DFT results

Q: What does r2SCAN+rVV10 give for Ag2Te3 [P21212]?
A: The net moment is 0.00 μB/atom.

Q: What does r2SCANh give for Sr2BeH6 [Fm-3m]?
A: The net moment is 0.00 μB/atom.

Q: What does DFT (r2SCAN) give for Gd2WO6 [Ccce]?
A: The net moment is 0.00 μB/atom.

Task: estimate the DFT (r2SCAN) result for magnetite (Fe3O4) [Fd-3m].
Answer: net moment 0.57 μB/atom
In experiments on Fe3O4 (Fd-3m), the saturation moment per atom is 0.571 μB (0 K).

Task: estimate the DFT (r2SCAN) result for D03 Ni3Sb.
Answer: net moment 0.00 μB/atom

Task: estimate the DFT (r2SCAN) result for ScRh3Be [Pm-3m].
Answer: net moment 0.00 μB/atom

Task: estimate the r2SCAN+U result for KLiWCl6 [Pmmm].
Answer: net moment 0.00 μB/atom

Task: estimate the r2SCAN+U result for 2H delafossite CuCrO2.
Answer: net moment 0.00 μB/atom